First-principles data

Q: What does DFT (r2SCAN) give for Cu2Mg2ZnO5 (C2/m)?
A: The net spin moment is 0.0 μB/atom.

Q: What does DFT (r2SCAN) give for LiCd4Ge5O14(OH) (P-1)?
A: The n-type DOS effective mass is 0.32 m_e, the NC (300 K) is 4.6e+18 cm⁻³, the E_CB2 − E_CB1 is 1.49 eV, the effective mass of a hole (m*h) is 9.7 m_e, the density of states effective mass of holes is 8.3 m_e and the NV (300 K) is 6e+20 cm⁻³.

Q: What does r²SCAN+U give for CoO (R-3m)?
A: The square root of the per-axis mean-square displacement (MSD) of Co at 0 K is 0.039 Å and the square root of the per-axis mean-square displacement (MSD) of O at 0 K is 0.055 Å.

Task: estimate the MACE-MPA-0 (machine-learned potential) result for HfMnO9Sr3Ti (P3m1).
Answer: elastic constant C44 91.80 GPa, ν_VRH 0.247, longitudinal sound speed in the polycrystalline material 6.683 km/s, isotropic aggregate VS 3.874 km/s and θD from the mean sound velocity 550.2 K

Q: What does DFT (r2SCAN) give for FeH6LiNa2 (P-3m1) (spins parallel)?
A: The volume is 11 Å^3/atom.

Q: What does hybrid DFT (HSE06) give for Ba11(CN2)2N6 (P42/mnm)?
A: The calculated electronic band gap is 1.2 eV.

Q: What does r²SCAN+U give for Br6CdCsU (P312)?
A: The magnitude of ms(U) with SOC is 2.68 μB and the net spin magnetic moment including spin–orbit interaction is 2.90 μB per formula unit.

Q: What does DFT (PBEsol) give for alpha-BiO5PbV (at 7.5 GPa)?
A: The calculated smallest direct gap is 2.678 eV.